Computed values

We ran the calculation of magnetocrystalline anisotropy (cubic symmetry alone, to second order) on cubic Fe2Al3Si (iron aluminum silicide) (space group Fd-3m) and found that its magnetic anisotropy constant K (r²SCAN, self-consistent) is 0.00 MJ/m³ and its MCA energy per magnetic atom calculated self-consistently with r²SCAN is 0.000 meV.